{"formula": "Ho2Fe14Ga3C2", "sg": "C2/m, No. 12", "xc": "PBE", "unit cell volume (42 atoms) [Å³]": 533.8}
{"formula": "SrZnSi", "sg": "P63/mmc, No. 194", "xc": "r²SCAN", "unit cell volume (Z = 2) [Å³]": 143.0}
{"formula": "Ge3Sc2Se3Te3", "sg": "R3m, No. 160", "xc": "rev-vdW-DF2", "unit cell volume (hexagonal axes) [Å³]": 862.2, "number of formula units Z": 3, "volume per atom [Å³]": 26.13}
{"formula": "BaCu(AsO4)F", "sg": "P212121", "xc": "r2SCAN+U", "unit cell volume [Å³]": 443.2, "number of atoms in the cell": 32}
{"formula": "Zn3STe2", "sg": "Cc, No. 9", "xc": "PET-OMAD-S (machine-learned potential)", "unit cell volume (24 atoms) [Å³]": 593.3}
{"formula": "2H-Ag", "xc": "r²SCAN", "unit cell volume (2 atoms) [Å³]": 34.74}
{"formula": "Li4Ba3Ti2N6", "sg": "Pnnm, No. 58", "xc": "r2SCANh", "unit cell volume (30 atoms) [Å³]": 506.7}
{"formula": "Ga3Al3P5Sb", "sg": "P3m1", "xc": "optB88-vdW", "unit cell volume [Å³]": 266.6, "number of atoms in the cell": 12}
{"formula": "In3AlP2", "sg": "Ibam, No. 72", "xc": "PET-OMAD-S (machine-learned potential)", "unit cell volume [Å³]": 553.2, "number of atoms in the cell": 24}
{"formula": "NaMgAlIrO6", "sg": "R3, No. 146", "xc": "r2SCAN+rVV10", "unit cell volume (hexagonal axes) [Å³]": 314.1, "number of atoms in the cell": 30, "volume per atom [Å³]": 10.47}
{"formula": "K3Na5Ti4O12", "sg": "P1", "xc": "r2SCAN+rVV10", "unit cell volume [Å³]": 331.7, "number of atoms in the cell": 24, "volume per atom [Å³]": 13.82}
{"formula": "Ni2CrO3", "sg": "Immm, No. 71", "xc": "r2SCAN+U", "unit cell volume [Å³]": 114.8, "number of formula units Z": 2}
{"formula": "WIn2B2", "sg": "Imm2, No. 44", "xc": "MACE-MPA-0 (machine-learned potential)", "unit cell volume (Z = 2) [Å³]": 151.6}
{"formula": "NbPt2S4Te2", "sg": "C2/m, No. 12", "xc": "rev-vdW-DF2", "unit cell volume [Å³]": 400.5, "number of atoms in the cell": 18}
{"formula": "RbKZn2Sb2", "sg": "P-3m1, No. 164", "xc": "vdW-DF3-opt2", "unit cell volume [Å³]": 188.9, "number of formula units Z": 1}
{"formula": "Y4BiS3", "sg": "I4/mmm", "xc": "r2SCAN+SOC", "unit cell volume (16 atoms) [Å³]": 382.5, "volume per atom [Å³]": 23.91}
{"formula": "Mo2CoNi2Si4", "sg": "Imm2, No. 44", "xc": "PET-OMat-S (machine-learned potential)", "unit cell volume (18 atoms) [Å³]": 254.8, "volume per atom [Å³]": 14.15}
{"formula": "ScHfIr2", "sg": "C2/m", "xc": "PBEsol", "unit cell volume (8 atoms) [Å³]": 133.3}
{"formula": "anti-Ruddlesden-Popper Ba4Sb2O", "xc": "MACE-MPA-0 (machine-learned potential)", "unit cell volume (14 atoms) [Å³]": 520.5}
{"formula": "BaSrTi2O6", "sg": "P4/mmm, No. 123", "xc": "SevenNet-0+D3(BJ) (machine-learned potential)", "unit cell volume [Å³]": 124.5, "number of atoms in the cell": 10}
{"formula": "K4OCl2", "sg": "C2/m", "xc": "r²SCAN", "unit cell volume (Z = 2) [Å³]": 372.5}
{"formula": "MgAlGaO4", "sg": "Imma, No. 74", "xc": "BEEF-vdW", "unit cell volume (28 atoms) [Å³]": 288.3}
{"formula": "AgI", "sg": "P-3m1, No. 164", "xc": "r2SCAN+D4", "unit cell volume [Å³]": 130.0, "number of atoms in the cell": 4}
{"formula": "BaS2", "sg": "C2/c, No. 15", "xc": "r2SCAN+rVV10", "unit cell volume [Å³]": 350.4, "number of formula units Z": 4}